Calculated properties

r2SCAN+rVV10 gives sulvanite-type Cu3TaS4 (P-43m) a cell volume of 161.7 Å³ and a number of atoms in the cell of 8.
PET-OMAD-S (machine-learned potential) predicts that Ti3Nb3Ta2C6 (Pm) has a cell volume of 166.4 Å³ and a number of formula units Z of 1.
DFT-r2SCAN gives Sc5AsS6 (P-1) a cell volume of 511.4 Å³, a number of atoms in the cell of 24 and a volume per atom of 21.31 Å³.
PET-OMAD-S (machine-learned potential) gives Mg4ZrN4 (P-43m) a cell volume of 118.5 Å³ and a number of atoms in the cell of 9.
r2SCAN+rVV10 predicts that W2TeSe3 (P3m1) has a cell volume of 130.9 Å³ and a number of formula units Z of 1.
DFT (LDA) gives TiMoS2Te2 (P-6m2) a cell volume (6 atoms) of 122.1 Å³.
r2SCAN+U gives AcCo2PaO6 (R-3) a cell volume (hexagonal axes) of 464.4 Å³, a number of formula units Z of 3 and a volume per atom of 15.48 Å³.
DFT-r2SCAN gives Ni6BC (P21/m) a cell volume of 145.6 Å³ and a number of formula units Z of 2.
DFT-r2SCAN gives SnO2 (I-4) a cell volume (Z = 8) of 581.7 Å³.
DFT-PBE predicts that Fe2Hf3Ta2O13 (C2/m) has a cell volume of 538.8 Å³ and a number of atoms in the cell of 40.
SevenNet-0 (machine-learned potential) gives NiCu2Al (F-43m) a cell volume of 191.8 Å³ and a number of atoms in the cell of 16.
DFT-r2SCAN predicts that SnSiGe2 (P3m1) has a cell volume of 299.3 Å³ and a number of formula units Z of 3.
DFT-HSE06 gives Au5GaP (P4/mmm) a cell volume (Z = 1) of 124.9 Å³.
DFT-r2SCAN predicts that Sc4SnC2Bi (P-6m2) has a cell volume of 148.2 Å³ and a number of formula units Z of 1.
vdW-DF-cx predicts that Au has a cell volume of 70.07 Å³ and a number of atoms in the cell of 4.
DFT-r2SCAN predicts that Ca2OsO4 (Cmce) has a cell volume (28 atoms) of 357.8 Å³.